crystal & symmetry & theory & result \\
\hline
rhombohedral GeSb$_{2}$Se$_{2}$Te$_{2}$ & R3m, rhombohedral & DFT (LDA) & volume of the unit cell (hexagonal axes, 21 atoms) 568.4 Å³ \\
trigonal niobium vanadium carbide Nb$_{4}$V$_{2}$C$_{3}$ & P31m, trigonal & DFT-HSE06 & volume of the unit cell 115.4 Å³; number of atoms in the cell 9; volume per atom 12.82 Å³ \\
rhombohedral lutetium gold oxide LuAuO$_{2}$ & R$\bar{3}$m, rhombohedral & SevenNet-l3i5 (machine-learned potential) & volume of the unit cell (hexagonal axes, 12 atoms) 190.4 Å³; volume per atom 15.87 Å³ \\
Sc4In2O9 & P-3c1 & DFT-HSE06 & volume of the unit cell (Z = 2) 360.0 Å³ \\
KYCl4 & P2/c & r²SCAN+rVV10 & volume of the unit cell (12 atoms) 353.6 Å³ \\
trigonal TeBiI & P3m1, trigonal & PET-MAD-S 1.6+D3(BJ) (machine-learned potential) & volume of the unit cell (Z = 1) 113.7 Å³ \\
trigonal Hg$_{2}$SeTe & P3m1, trigonal & Stillinger-Weber (force field) & volume of the unit cell 370.0 Å³; number of formula units Z 3 \\
TiSn2S4Se2 & P-3m1 & PBE+D3(BJ) & volume of the unit cell (Z = 1) 198.7 Å³; volume per atom 22.08 Å³ \\
cubic tin germanide SnGe & F$\bar{4}$3m, cubic & DFT (LDA) & volume of the unit cell 221.1 Å³; number of formula units Z 4; volume per atom 27.64 Å³ \\
monoclinic ordered GaAs$_{0.25}$P$_{0.75}$ & Cm, monoclinic & DFT-r2SCAN & volume of the unit cell (16 atoms) 333.3 Å³ \\
monoclinic TbNi3As2 & C2/m, #12 & DFT-r2SCAN & volume of the unit cell (Z = 6) 529.6 Å³; volume per atom 14.71 Å³ \\
trigonal yttrium scandium gallium nitride YSc$_{4}$GaN$_{6}$ & P3m1, trigonal & DFT-HSE06 & volume of the unit cell (12 atoms) 137.8 Å³ \\
orthorhombic SrLaSiO$_{3}$N & Pnma, orthorhombic & DFT-r2SCAN & volume of the unit cell (28 atoms) 393.1 Å³ \\
NbFeSb & F-43m & TPSS & volume of the unit cell (Z = 4) 207.3 Å³; volume per atom 17.27 Å³ \\
In2Ga3AlSb2As4 & Cm & DFT-PBEsol & volume of the unit cell (24 atoms) 634.0 Å³; volume per atom 26.42 Å³ \\
Rb2AuAs & Cmcm & DFT-r2SCAN & volume of the unit cell 527.4 Å³; number of formula units Z 4; volume per atom 32.96 Å³ \\